Ac₃PtO₆ (#10); r²SCAN; cell volume: 168.6 Å³; number of atoms in the cell: 10
Ti₃PtPd₂Ge₃ (#38); MACE-MPA-0 (machine-learned potential); unit cell volume (Z = 2): 284.5 Å³
TiMnAg6 (P4/mmm); MACE-MPA-0 (machine-learned potential); unit cell volume (8 atoms): 141.4 Å³; volume per atom: 17.67 Å³
PdCoNi6 (R-3m); PBEsol; volume of the conventional unit cell (hexagonal axes): 265.8 Å³; number of atoms in the cell: 24
IrTe₆I₃ (#167); r2SCAN+rVV10; unit cell volume (hexagonal axes): 2067 Å³; number of atoms in the cell: 60; volume per atom: 34.45 Å³
Zr3VB8 (P6/mmm); r²SCAN; unit cell volume (Z = 1): 115.6 Å³
Hg₃Cd₅S₅Se₃ (#156); PET-MAD-S 1.6 (machine-learned potential); unit-cell volume: 431.0 Å³; number of atoms in the cell: 16
AgS (F-43m); LDA; unit cell volume (8 atoms): 168.3 Å³
CdSnO₂Br₂ (#99); r2SCAN+rVV10; unit cell volume: 115.5 Å³; number of atoms in the cell: 6
Ca₂NbO₃ (#12); PBEsol (remark: doubtful: it relaxed to a cell whose proportions differ from the given one's by over 8%); volume of the conventional unit cell (12 atoms): 145.1 Å³
PtAu (#166); PET-MAD-S 1.6 (machine-learned potential); unit-cell volume (hexagonal axes): 97.92 Å³; number of formula units Z: 3
Ga₃WN₅ (#29); r²SCAN; unit cell volume: 778.3 Å³; number of formula units Z: 8; volume per atom: 10.81 Å³
AuInAl (#216); SevenNet-0 (machine-learned potential); volume of the conventional unit cell: 261.1 Å³; number of formula units Z: 4
LiAgB₂O₄ (#1); r2SCAN+rVV10; unit cell volume (16 atoms): 162.1 Å³
V₂S₃ (#167); HSE06; unit cell volume (hexagonal axes, 30 atoms): 450.0 Å³; volume per atom: 15.00 Å³
Tl2SnS3 (C2/m); RPBE; cell volume: 940.6 Å³; number of formula units Z: 4
Cd₄As₇P (#1); r²SCAN; unit cell volume: 324.0 Å³; number of formula units Z: 1
hexagonal Mn₃Sn (#194); MACE-MPA-0 (machine-learned potential); unit cell volume: 111.2 Å³; number of atoms in the cell: 8
SiGe (#51); PBEsol; unit-cell volume (4 atoms): 85.10 Å³
Zn₅CdBe₂S₄Te₄ (#8); PBEsol; cell volume: 726.4 Å³; number of formula units Z: 2; volume per atom: 22.70 Å³
Hf₂ZrAl₆ (#191); PET-OMat-S (machine-learned potential); cell volume V: 160.4 Å³; number of formula units Z: 1; volume per atom: 17.82 Å³
Pb₂Cd₃S₃Te₂ (#160); PBEsol; unit cell volume (hexagonal axes, Z = 3): 948.5 Å³
AuAsO₄ (#15); SevenNet-l3i5 (machine-learned potential); unit-cell volume (24 atoms): 399.1 Å³; volume per atom: 16.63 Å³
PtSc₂S₄ (#2); r2SCAN+rVV10; unit cell volume (77 atoms): 1562 Å³